DFT results

Formula, Symmetry, Method, Unit-cell volume [Å³], Number of formula units Z
N1 Nb1 O2 Sr1, "P4/mmm, no. 123", revPBE0, 65.91, 1